{"formula": "HoNiSb", "sg": "F-43m", "xc": "revPBE", "volume of the unit cell [Å³]": 259.3, "number of formula units Z": 4, "volume per atom [Å³]": 21.61}
{"formula": "Ba2CdAuZn4", "sg": "Pm", "xc": "r2SCAN", "unit-cell volume (8 atoms) [Å³]": 192.8, "volume per atom [Å³]": 24.10}
{"formula": "hexagonal ZnTa2N4", "sg": "P63mc", "xc": "r2SCAN", "volume of the conventional unit cell [Å³]": 327.3, "number of atoms in the cell": 28}
{"formula": "BaSrBiF", "sg": "P4/nmm", "xc": "PBEsol", "unit cell volume (8 atoms) [Å³]": 253.5}
{"formula": "orthorhombic Pd2SnGe", "sg": "Pmn21", "xc": "SevenNet-0 (machine-learned potential)", "cell volume [Å³]": 146.4, "number of formula units Z": 2, "volume per atom [Å³]": 18.30}
{"formula": "SrO2", "sg": "Pa-3", "xc": "PBEsol", "unit-cell volume [Å³]": 188.2, "number of formula units Z": 4}
{"formula": "tetragonal AgBiF4", "sg": "I41/amd", "xc": "HSE06", "unit-cell volume [Å³]": 371.7, "number of formula units Z": 4}
{"formula": "rhombohedral YAuF6", "sg": "R-3", "xc": "WC", "remark": "doubtful: it relaxed to a cell whose proportions differ from the given one's by over 8%", "volume of the unit cell (hexagonal axes, Z = 3) [Å³]": 381.1}
{"formula": "CsReN2S", "sg": "Pbcm", "xc": "r2SCAN", "cell volume V (20 atoms) [Å³]": 566.0, "volume per atom [Å³]": 28.30}
{"formula": "rhombohedral LiTmS2", "sg": "R-3m", "xc": "PBEsol", "unit cell volume (hexagonal axes) [Å³]": 228.3, "number of formula units Z": 3, "volume per atom [Å³]": 19.02}
{"formula": "triclinic CaBi4O8", "sg": "P-1", "xc": "r2SCAN", "unit cell volume (13 atoms) [Å³]": 217.8, "volume per atom [Å³]": 16.75}
{"formula": "hexagonal Mg2Au", "sg": "P6222", "xc": "r2SCAN", "cell volume V (9 atoms) [Å³]": 166.8}